Computed values

We ran r²SCAN on the (211) surface of Ta2NbB2 in P4/mbm and found that its surface energy is 3.28 J m-2.